Computed values

BeZnSe<sub>2</sub> [I-42d, No. 122]; DFT-r2SCAN; unit cell volume (16 atoms): 316.3 Å³
TaLuO<sub>4</sub> [Cmmm, No. 65]; MACE-MPA-0 (machine-learned potential); volume of the conventional unit cell: 155.4 Å³; number of formula units Z: 2; volume per atom: 12.95 Å³
Fe7Co [Fm-3m]; HSE12s; unit cell volume: 428.2 Å³; number of atoms in the cell: 32
LaNa<sub>5</sub>O<sub>4</sub> [Pmmn, No. 59]; r²SCAN0; cell volume V (20 atoms): 333.4 Å³; volume per atom: 16.67 Å³
NiPdFe<sub>2</sub>Mn<sub>2</sub> [P2/m, No. 10]; optPBE-vdW; volume of the conventional unit cell: 79.14 Å³; number of formula units Z: 1; volume per atom: 13.19 Å³
RhOsSrP<sub>2</sub> [I-4m2, No. 119]; DFT-r2SCAN; unit cell volume (10 atoms): 187.5 Å³; volume per atom: 18.75 Å³
MoBaS<sub>3</sub> [Pm-3m, No. 221]; DFT-HSE06; cell volume (5 atoms): 108.2 Å³
Al<sub>5</sub>P<sub>3</sub>As<sub>2</sub> [C2, No. 5]; DFT-PBEsol; unit-cell volume: 428.1 Å³; number of atoms in the cell: 20
Al<sub>7</sub>Fe<sub>2</sub>Mn<sub>2</sub> [C2/m, No. 12]; DFT-r2SCAN; cell volume V: 306.2 Å³; number of atoms in the cell: 22; volume per atom: 13.92 Å³
Au<sub>5</sub>Pd<sub>4</sub> [Immm, No. 71]; EAM (force field); conventional cell volume (Z = 2): 287.4 Å³
GaInNSb [R3m, No. 160]; optB88-vdW; unit cell volume (hexagonal axes): 274.6 Å³; number of formula units Z: 3
ScZrNi4Al2 [P-6m2]; DFT-r2SCAN; conventional cell volume (8 atoms): 115.4 Å³
NbHfLaO<sub>6</sub> [P-31c, No. 163]; DFT-PBEsol; unit cell volume: 253.5 Å³; number of atoms in the cell: 18
NiCoPd<sub>2</sub>O<sub>4</sub> [C2/m, No. 12]; DFT-PBE; cell volume: 172.2 Å³; number of atoms in the cell: 16
B<sub>4</sub>As<sub>3</sub>P [P-43m, No. 215]; DFT-PBEsol; unit-cell volume (Z = 1): 104.5 Å³
CuAuRb<sub>2</sub>Se<sub>2</sub> [C2/m, No. 12]; PBEsol+D3(BJ); cell volume: 370.4 Å³; number of atoms in the cell: 12
Eu2Au4AgSn3 [P-4m2]; DFT-r2SCAN; conventional cell volume: 240.3 Å³; number of atoms in the cell: 10; volume per atom: 24.03 Å³
antiperovskite AlTi<sub>3</sub>N; DFT-PBEsol; unit cell volume: 68.28 Å³; number of formula units Z: 1; volume per atom: 13.66 Å³
Ca2ZnAl [Cmcm]; DFT-HSE06; unit cell volume (16 atoms): 410.8 Å³
In<sub>2</sub>Ca<sub>3</sub>O<sub>6</sub> [Pmc2<sub>1</sub>, No. 26]; DFT-HSE06; cell volume V: 583.9 Å³; number of atoms in the cell: 44; volume per atom: 13.27 Å³
PbLi<sub>2</sub>O<sub>2</sub> [Pmn2<sub>1</sub>, No. 31]; DFT-r2SCAN; volume of the conventional unit cell (20 atoms): 276.6 Å³
RuV<sub>5</sub> [Cmmm, No. 65]; DFT-HSE06; unit cell volume (12 atoms): 155.3 Å³; volume per atom: 12.94 Å³
RhZrAs [P6<sub>3</sub>mc, No. 186]; DFT-r2SCAN; volume of the conventional unit cell: 329.9 Å³; number of atoms in the cell: 18
SnV2O6 [C2/m]; r²SCAN+U; unit cell volume: 188.6 Å³; number of atoms in the cell: 18; volume per atom: 10.48 Å³
CrCdTe<sub>2</sub> [I-42d, No. 122]; DFT-r2SCAN; conventional cell volume (Z = 4): 524.3 Å³
LiI [Fm-3m, No. 225]; PBE+D3(BJ); unit cell volume (Z = 4): 201.7 Å³; volume per atom: 25.21 Å³
Hg<sub>3</sub>ZnS<sub>3</sub>Te [Pmn2<sub>1</sub>, No. 31]; PET-OMat-S+D3(BJ) (machine-learned potential); unit-cell volume: 419.7 Å³; number of atoms in the cell: 16
Cd3ZnTe4 [P-43m]; DFT-PBEsol; unit cell volume: 260.0 Å³; number of atoms in the cell: 8
C<sub>6</sub>H<sub>5</sub>OF [P2<sub>1</sub>, No. 4]; r²SCAN+rVV10; unit-cell volume (Z = 2): 238.7 Å³
Cu2ZnAl2 [Pmmn]; DFT-r2SCAN; cell volume (10 atoms): 143.8 Å³
RuRh2Zn [P4/mmm]; DFT-r2SCAN; unit cell volume: 54.03 Å³; number of formula units Z: 1
TiO<sub>2</sub> [P4<sub>2</sub>/nmc, No. 137]; DFT-PBEsol; cell volume V (Z = 2): 58.04 Å³